Task: estimate the r2SCAN result for MoGe2 (Fddd).
Answer: magnetic moment 0.00 μ_B/atom

Task: estimate the r2SCAN+rVV10 result for NdTh2Sb3Te (Cc) (remark: 4f moments left out).
Answer: magnetic moment 0.00 μ_B/atom

Q: What does HSE06 give for Cs2Li4ReO6 (P-3m1) (on the lattice of Cs2Li4UO6)?
A: The magnetic moment is 0.08 μ_B/atom.

Q: What does r2SCAN+U give for Sr7Cu24PdO32 (Cmm2)?
A: The magnetic moment is 0.00 μ_B/atom.

Q: What does r2SCAN+rVV10 give for CsGdZnPo3 (Cmcm)?
A: The magnetic moment is 0.00 μ_B/atom.

Task: estimate the r2SCAN result for Zr3C2Cl2 (P6_3/mmc).
Answer: magnetic moment 0.00 μ_B/atom

Task: estimate the r2SCAN result for GaSiPN4 (I2_12_12_1).
Answer: magnetic moment 0.00 μ_B/atom

Q: What does r2SCAN+rVV10 give for NbMo2O8F (P2_1/m)?
A: The magnetic moment is 0.00 μ_B/atom.

Q: What does r2SCAN give for Zr3Mo5N3 (P4/mmm)?
A: The magnetic moment is 0.00 μ_B/atom.

Task: estimate the r2SCAN+rVV10 result for GeSi2O6 (C2/c).
Answer: magnetic moment 0.00 μ_B/atom

Task: estimate the r2SCAN result for Y2CuIn3 (Cm).
Answer: magnetic moment 0.09 μ_B/atom

Q: What does r2SCAN give for CuAu6Al2 (P-62m)?
A: The magnetic moment is 0.00 μ_B/atom.

Q: What does r2SCAN+rVV10 give for C12H28Cl2CuN4O10 (P-1)?
A: The magnetic moment is 0.02 μ_B/atom.

Task: estimate the r2SCAN result for Y3FeNi8 (R-3m).
Answer: magnetic moment 0.36 μ_B/atom

Q: What does r2SCAN give for BaY2TiO6 (C2/m)?
A: The magnetic moment is 0.00 μ_B/atom.

Task: estimate the r2SCAN result for Ta4GaSi (I422).
Answer: magnetic moment 0.00 μ_B/atom

Task: estimate the r2SCAN+U result for Rb2NaCrOF5 (Fmm2).
Answer: magnetic moment 0.20 μ_B/atom

Task: estimate the LDA result for Ba2IrPdO6 (Fm-3m) (remark: not the ground state; doubtful: a missing or small moment may come from starting with too little spin, or none).
Answer: magnetic moment 0.00 μ_B/atom

Task: estimate the rev-vdW-DF2 result for Fe2SiO4 (Pnma) (remark: in its own antiferromagnetic order).
Answer: magnetic moment 0.00 μ_B/atom

Task: estimate the r2SCAN result for Sc2FeGeC (P4/mmm).
Answer: magnetic moment 0.00 μ_B/atom

Task: estimate the r2SCAN+rVV10 result for VAt2Cl (Cmcm).
Answer: magnetic moment 0.50 μ_B/atom

Q: What does r2SCAN give for Eu3Hf3Sb4 (C2/m) (remark: the magnetic order is undecided)?
A: The magnetic moment is 0.69 μ_B/atom.

Task: estimate the r2SCAN result for Hf12PbGe5C6 (P-62m).
Answer: magnetic moment 0.00 μ_B/atom

Q: What does MGGAC give for TiAg6Al (Pmm2)?
A: The magnetic moment is 0.11 μ_B/atom.